DFT results

CaTh2CN2 (P-3m1) was studied in r²SCAN, under hydrostatic pressure, where its bulk modulus under hydrostatic pressure equals 131 GPa.
Within PBE+D3(BJ), a nanosheet of TaAsBr (R3m) (1 layer thick) is found to have a cleavage energy of 0.63 J/m2.
Ti3MoRe intermetallic (R3m) was studied in r2SCAN, where its largest atomic moment equals 0.23 μB, its magnetisation equals 0.07 T, its size of the spin polarisation at Fermi level equals 5 % and its lead of parallel spins over the best other order equals 2 meV per magnetic atom.
Within PBEsol, LiAsF6 (R-3) is found to have a lowest optical phonon at the zone centre (negative if imaginary) of 90.30 cm⁻¹.
Within r²SCAN, at 0 K, by one route, potassium cadmium iodide (K2CdI4) (P2_1) is found to have a spontaneous polarisation of 6.4 μC/cm².
Within PBEsol, harmonic, SrCdBiH (P-3m1) (element: Sr) is found to have a frequency of the lowest optical phonon at the zone's centre by PBEsol (negative if imaginary) of 45 cm⁻¹, a highest phonon at Γ without the LO shift by PBEsol of 1250 cm⁻¹, a lowest phonon among the waves that double the cell (negative if imaginary) by PBEsol of 21 cm⁻¹, a most imaginary phonon (negative, or 0 if there is none) by PBEsol of 0 cm⁻¹, a top of the phonon spectrum by PBEsol of 1255 cm⁻¹ and a mean phonon frequency by PBEsol of 257 cm⁻¹.
Within PBE, ordered Ge0.5Si0.5C (R3m) is found to have a volume of 11.9 Å³/atom.
Within PBEsol, yttrium indium aluminum oxide (YInAl2O6) (P-3m1) is found to have a static permittivity of 12.3.
zinc aluminum tantalum nitride (Zn2Al2TaN5) (Cc) was studied in r2SCAN, where its density equals 6.23 g/cm³, its energy above competing phases equals 21 meV/atom and its cohesive energy equals 5.25 eV/atom.
TaWS3Te (P3m1) was studied in PBE+D3(BJ), where its bulk modulus equals 61 GPa.
Within r2SCAN, TaOs3 intermetallic (Pm-3m) is found to have a density of 20.94 g/cm³, a cohesive energy of 8.23 eV/atom and a states at Fermi level of 0.97 per eV per atom.
Within r2SCAN, Ti3CuP2 (Pmc21) is found to have a density of 5.33 g/cm³, an energy above competing phases of 80 meV/atom, a cohesive energy of 5.10 eV/atom and a states at Fermi level of 0.51 per eV per atom.
Within vdW-DF-cx, niobium molybdenum vanadium sulfide (NbMo2VS8) (P-6m2) is found to have a net moment of 0.07 μB/atom.
Within r²SCAN+U, lithium manganese bromide (LiMnBr4) (I-4) is found to have a density of 3.36 g/cm³ and an energy above competing phases of 129 meV/atom.
Within VASP (PBE+U), C-doped Al13Ga23N36 is found to have a level above the valence edge of 1.157 eV, a barrier to hole capture of 0.343 eV and a DLTS peak temperature of 558 K.
Within PBEsol, MgZn2SSe2 (I-4m2) is found to have a lowest optical phonon at the zone centre (negative if imaginary) of 60.59 cm⁻¹, a mean electronic relative permittivity of 6.002, a mean lattice thermal conductivity at 300 K of 11.10 W/(m K), a lattice thermal conductivity across the c axis at 300 K of 12.74 W/(m K), a mean lattice thermal conductivity at 300 K with a single isotope of each element of 11.59 W/(m K) and a long-wavelength refractive index (mean over directions) of 2.450.
Li2CaSi (Pmmn) was studied in r2SCAN, where its computed band gap equals 0.00 eV.
Within PBE+D3(BJ), HfTiBr6Cl2 (P2) is found to have an energy of formation of -1.60 eV/atom.
PdICl (Pc) was studied in r²SCAN+rVV10, where its computed least direct gap equals 0.77 eV.
CsMnCl4 (R-3) was studied in r²SCAN+U+rVV10, where its shear modulus equals 12 GPa and its Young's modulus equals 29 GPa.
Within r²SCAN+rVV10, potassium bromide (KBr3) (I4/mcm) is found to have a density of 3.42 g/cm³ and a cohesive energy of 2.32 eV/atom.
Within PBEsol, Li8Se3O (Pm-3m) is found to have a volume of 14.9 Å³/atom.
Within r2SCAN, nickel beryllium boride (Ni4Be3B) (Im-3m) is found to have a density of 6.75 g/cm³, an energy above competing phases of 55 meV/atom, a cohesive energy of 4.88 eV/atom and a states at Fermi level of 0.41 per eV per atom.
Within PBE force theorem, mean field, manganese rhodium germanide (MnRhGe) (Ima2) (transition: Curie) is found to have a mean-field Curie temperature by the force theorem of 802 K.